First-principles data

crystal & symmetry & method & remark & total magnetic moment per formula unit [μ_B] \\
\hline
GaInMn6C2 & P4/mmm, #123 & DFT (PBEsol) & another spin order may be lower & 9.59 \\